Computed values

Zr3AlN2(0001) surface in No. 194, terminated by Al over Zr; r2SCAN meta-GGA; vacuum work function: 4.05 eV
VTl3O4 in No. 44; r2SCAN meta-GGA; elastic constant C11: 66.9 GPa; elastic constant C12: 22.8 GPa; elastic constant C13: 17.3 GPa; elastic constant C22: 47.0 GPa; elastic constant C23: 18.0 GPa; elastic constant C33: 30.7 GPa
Cs2LiAlAsP in P-1; HSE06 hybrid DFT; calculated minimum direct band gap: 2.32 eV; calculated band gap with SOC: 2.26 eV
Zr2(AsO4)2(SO4) in Cc; r2SCAN meta-GGA; frequency of the highest polar LO mode: 1216 1/cm
In2YLaSe4 in No. 10; r2SCAN+rVV10; calculated minimum direct band gap: 1.11 eV
CrMoAs3 in No. 12; r2SCAN meta-GGA; net spin moment: 0.00 μ_B/atom
PdCaBaSi3 in No. 69; r2SCAN meta-GGA (remark: metallic, and in good metals electrons carry most of the heat); K/G: 1.91; longitudinal sound velocity: 5.16 km s⁻¹; transverse wave speed cT: 2.87 km s⁻¹; average acoustic velocity: 3.19 km s⁻¹; T_Debye: 331 K; κ_min: 0.74 W m⁻¹ K⁻¹
Al2Ir2Co2FeTi in No. 115; r2SCAN meta-GGA; net spin moment: 0.75 μ_B/atom
MgV2Ir3 in P4/mmm; r2SCAN meta-GGA; volume scaling exponent of the magnetic moment: 2.66; hydrostatic bulk modulus: 212 GPa
IrAg2BaF8 in No. 10; r2SCAN meta-GGA; energy above the convex hull: 67 meV atom⁻¹; cohesive energy: 3.96 eV/atom; volumetric mass density: 6.16 g/cm^3; formation enthalpy with spin-orbit coupling: -2.155 eV/atom
Y2CuSe in Cmcm; r2SCAN meta-GGA; unscreened plasma frequency: 2.97 eV; rms electron group velocity at EF: 3.88 ×10⁵ m/s; figure of merit ρ0λ: 23.2 ×10⁻¹⁶ Ω m²; lowest free-carrier plasma energy: 1.76 eV; maximum plasma energy ħω_p: 3.55 eV; best-axis ρλ: 16.6 ×10⁻¹⁶ Ω m²
SnSe2 in No. 227; r2SCAN+rVV10 and r2SCAN; conduction-band Fröhlich electron–phonon coupling constant: 0.750; conduction-band polaron binding energy: 18 meV; e⁻ polaron eff. mass: 0.39 mₑ; Fröhlich polaron coupling constant for holes: 1.15; binding energy of the hole polaron: 28 meV; polaron mass for holes: 0.82 mₑ
Bi2La4AsSe in No. 10; r2SCAN+rVV10; interband contribution to ε2 at 3 eV: 10; interband contribution to ε2 at 5 eV: 8.8
zircon-type VYO4; HSE06+BSE; ground-state direct-exciton binding energy: 1.337 eV; energy of the first bright exciton: 3.638 eV; refractive index n at 589 nm with electron-hole interaction: 2.076; vs experiment: refractive index 1.97 (at 800 nm)
YAuS2 in R-3m; r2SCAN+rVV10; average Bader volume of Y: 14.5 Å³; average Bader volume of Au: 32.9 Å³; average Bader volume of S: 28.9 Å³
CdSbP in No. 5, O(P); HSE06 hybrid DFT; (1+/0) CTL above the VBM: 0.71 eV; (1+/0) CTL below the CBM: 0.00 eV
Al3Ru4Si in No. 123; r2SCAN meta-GGA; Re(ε) at 633 nm: -0.43; ε2 at 633 nm: 3.7
Ga2NAs in No. 6, P(N) (site 3 of 3), on 1 of 6 sublattice sites; r2SCAN meta-GGA; substitutional energy: -0.84 eV
MgNi4Al3 in R-3m; r2SCAN meta-GGA; average Bader charge of Mg: 1.59 e; average Bader charge of Ni: -1.69 e; average Bader charge of Al: 1.73 e
BiMg3Sb in No. 156; HSE06 hybrid DFT; calculated minimum direct band gap: 1.03 eV
CuPt2 in No. 63; r2SCAN meta-GGA; principal EFG component Vzz at the Cu site: 1.14 ×10²¹ V/m²; asymmetry parameter of the electric field gradient at Cu: 0.07; Cu quadrupolar coupling constant CQ (absolute value): 6.08 MHz; frequency of the uppermost Cu NQR line: 3.04 MHz
Sc6BiP4 in Cmcm; r2SCAN meta-GGA; ħω_p (intraband, unscreened): 2.24 eV; smallest eigenvalue of the unscreened plasma frequency tensor: 1.18 eV; lowest plasmon energy: 16.74 eV; solar absorptance of an opaque sample: 58 %; visible light transmittance of a 10 nm film: 29 %; bandwidth of hyperbolic dispersion: 0.00 eV
Sn3Mg4 in No. 71, under +1.8% shear between [100] and [010]; r2SCAN+SOC; mean density of states in a window of roughly ±0.2 eV centred on EF: 0.368 states/eV per atom
FeF2 in No. 61; r2SCAN+U; ΔE to next VB (same spin): 0.00 eV